When SrTe2 (P63/mmc) is calculated with HSE06+D3, the unit-cell volume (Z = 2) is 246.6 Å³.
We ran r²SCAN on Ca3Y2O6 (C2) and found that its unit-cell volume is 328.2 Å³, its number of atoms in the cell is 22 and its volume per atom is 14.92 Å³.
When ScAgAu (I4mm) is calculated with r²SCAN, the unit-cell volume (Z = 2) is 110.4 Å³.
When normal spinel Mg2TiO4 (Fd-3m) is calculated with GGA-PBEsol, the unit-cell volume (Z = 8) is 587.8 Å³ and the volume per atom is 10.50 Å³.
When WNi2Au (P4/mmm) is calculated with MACE-MPA-0 (machine-learned potential), the unit-cell volume is 56.47 Å³ and the number of atoms in the cell is 4.
When Ti3O2 (I4/mmm) is calculated with r2SCAN+U, the unit-cell volume (10 atoms) is 113.4 Å³ and the volume per atom is 11.34 Å³.
When AlSb is calculated with r²SCAN, the unit-cell volume (8 atoms) is 236.4 Å³.
When Ca2Pd3 (R-3m) is calculated with r2SCAN+rVV10, the unit-cell volume (hexagonal axes) is 313.9 Å³, the number of formula units Z is 3 and the volume per atom is 20.93 Å³.